Task: estimate the r²SCAN result for a (0001)-oriented rhombohedral ZnRh4Fe3 surface in R-3m, No. 166 (a half-occupied layer of Zn termination above Rh).
Answer: moment within spheres of topmost atoms (Rh) 0.92 μB and moment within spheres of topmost atoms (Fe) 3.39 μB

Task: estimate the r2SCAN with HSE06 band edges result for Na on Sr's site in orthorhombic Sr2Si in Pnma (site 4c at 0.15 0.25 0.58, in the growth that favours it most).
Answer: formation energy with Fermi level in mid gap 0.59 eV

Task: estimate the r²SCAN result for rhombohedral MnCN2 (manganese carbodiimide) in R-3m, No. 166.
Answer: largest atomic moment 4.19 μB, magnetisation 0.00 T and lead of parallel spins over the best other order -65 meV per magnetic atom

Task: estimate the r2SCAN+SOC result for rhombohedral CdMgSeS in R3m, No. 160.
Answer: valence spin splitting 0.00 meV, conduction spin splitting 0.00 meV and conduction spin splitting coefficient α 0.11 eV Å

Task: estimate the r2SCAN-L result for D022 InPd3.
Answer: volume 16 Å³ per atom

Task: estimate the r²SCAN result for monoclinic NbB3 in C2/c, No. 15.
Answer: unscreened plasma energy of free electrons 4.83 eV, least unscreened plasma energy over polarisations 4.16 eV, plasmonic quality −ε1/ε2 at 633 nm 0.17, sunlight absorbed by an opaque piece 38 %, daylight through a 10 nm film 25 % and width of hyperbolic range 0.00 eV

Task: estimate the MACE-MPA-0 (machine-learned potential) result for rhombohedral SnU in R-3m, No. 166.
Answer: bulk modulus 91 GPa

Task: estimate the GGA-PBEsol result for orthorhombic AgPtMg2 in Pmmm, No. 47.
Answer: lowest optical phonon at the zone centre (negative if imaginary) 91.27 cm⁻¹

Q: What does HSE06+SOC give for electrons in Sc2GeS4 in Pnma?
A: The highest power factor over relaxation time (300 K) is 11 ×10¹⁰ W/(m K² s), the highest power factor over relaxation time (600 K) is 28 ×10¹⁰ W/(m K² s) and the highest power factor over relaxation time (900 K) is 41 ×10¹⁰ W/(m K² s).

Task: estimate the r2SCAN+SOC result for orthorhombic Pt3Ni in Pmm2, No. 25.
Answer: orbital moments (spins along c, Ni) 0.023 μB and orbital moments (spins along b, Ni) 0.007 μB

Q: What does r²SCAN give for tetragonal Al5Pd4Rh in P4/mmm, No. 123?
A: The colour CIELAB (L*) is 76, the colour CIELAB (a*) is 11, the colour CIELAB (b*) is 34 and the colour CIELAB (C*) is 35.

Task: estimate the r²SCAN result for monoclinic CrWY2Si2C in Cm, No. 8.
Answer: calculated band gap 0.0 eV

Task: estimate the GGA-PBEsol result for EuOH in R-3m (-3% biaxial strain in the (0001) plane).
Answer: lattice constant a 3.702 Å, lattice constant c 19.21 Å, density 7.383 g/cm³, mean distance to the nearest neighbour 2.264 Å, shortest distance from O to its first shell of neighbours 2.217 Å and longest distance from O to its first shell of neighbours 2.389 Å

Q: What does r²SCAN give for monoclinic Fe2La3 in C2/m, No. 12?
A: The nearest neighbours (Fe–Fe) is 2.39 Å and the nearest neighbours (La–Fe) is 2.98 Å.

Task: estimate the r²SCAN result for rhombohedral Ga3InN4 in R3m, No. 160.
Answer: shear modulus (Hill average) 88.20 GPa, Young's modulus (Hill average) 226.6 GPa, elastic constant C11 315.4 GPa, elastic constant C12 108.5 GPa and elastic constant C13 90.06 GPa

Task: estimate the rMS-RPBEl result for the (110) surface of B2 GdAl in Pm-3m (5.1 Å film) (remark: doubtful: it includes the strain energy of another functional's geometry).
Answer: surface energy 0.9 J/m²

Task: estimate the r²SCAN result for orthorhombic SrH2F4 in Fddd, No. 70.
Answer: calculated least direct gap 8.32 eV

Task: estimate the r²SCAN result for orthorhombic NiCoZr2 in Amm2, No. 38.
Answer: elastic constant (C11) 189 GPa, elastic constant (C12) 101 GPa, elastic constant (C13) 132 GPa, elastic constant (C22) 177 GPa, elastic constant (C23) 109 GPa and elastic constant (C33) 199 GPa

Q: What does r2SCAN+U give for BaFeSi4O10 in P4/ncc?
A: The electron density of states mass is 0.34 m_e, the effective density of conduction states at 300 K is 5e+18 per cm³, the distance to the next conduction band of its spin is 0.32 eV, the distance to the conduction bottom of the other spin is 0.27 eV, the hole density of states mass is 12 m_e and the effective density of valence states at 300 K is 1.1e+21 per cm³.

Task: estimate the DSH result for orthorhombic AgLiTe in Cmme, No. 67.
Answer: calculated smallest direct gap 3.512 eV

Q: What does GGA-PBEsol give for a (0 1 0)-oriented monoclinic FeSrN2 surface in P21/c, No. 14 (15.3-Å-thick slab)?
A: The work function is 2.7 eV.

Task: estimate the HSE result for cubic Ag5La in F-43m, No. 216.
Answer: density of states within about 0.2 eV of the Fermi level 0.460 states/eV per atom

Task: estimate the GGA-PBEsol result for monoclinic ScLaY2S6 in C2/m, No. 12.
Answer: hole mass (harmonic mean over directions) 0.490 m_e

Q: What does r²SCAN give for a (1 1 0)-oriented orthorhombic ZnHgSSe surface in P2221, No. 17 (8.1-Å-thick slab)?
A: The calculated band gap is 1.7 eV.

Task: estimate the r2SCAN with HSE06 band edges result for interstitial F in CsSbF6 in R-3 (in the growth that favours it most).
Answer: formation energy with Fermi level at valence band top (charge +1) 0.81 eV, formation energy with Fermi level at valence band top (charge 0) 2.25 eV and formation energy with Fermi level at valence band top (charge -1) 5.74 eV

Q: What does r²SCAN give for orthorhombic Ga3AuCa2 in Fmmm, No. 69?
A: The states at the Fermi level is 0.41 per eV per atom.

Task: estimate the r²SCAN result for Ti2CoIr2AuAl2 in P-4m2.
Answer: magnetisation 0.20 T and spin polarisation at Fermi level 38 %

Q: What does r2SCAN+rVV10 give for BaYGaS4 in P21/m?
A: The field gradient Vzz (Ga) is 1.86 ×10²¹ V/m², the field gradient's asymmetry (Ga) is 0.66, the quadrupole coupling size (Ga) is 7.68 MHz and the highest NQR line (Ga) is 4.10 MHz.

Q: What does r²SCAN give for tetragonal InCsTe2 in I-42d, No. 122?
A: The density is 4.71 g/cm³, the energy above competing phases is 53 meV/atom and the cohesive energy is 2.79 eV/atom.

Q: What does r²SCAN give for orthorhombic Co3Mn2Cr in Cmmm, No. 65?
A: The volume is 12 Å³ per atom.

Task: estimate the r2SCAN+rVV10 result for monoclinic Mg3Rb2I8 in C2/m, No. 12.
Answer: formation energy -1.3 eV per atom

Q: What does r²SCAN give for AcAlO3 in Pm-3m?
A: The shear modulus is 136 GPa and the Young's modulus is 334 GPa.